- Ca3Fe2N4 (Imm2): r2SCAN electric field gradient (EFG) V_zz at iron nuclei -9.37 ×10²¹ V/m², quadrupole asymmetry parameter for iron 0.62
- tetragonal Y3ScIr4 (P4/mmm), neutral O_i, periodic cell with 32 atoms: HSE06 N(E) within ~0.4 eV of E_F 0.279 states/eV per atom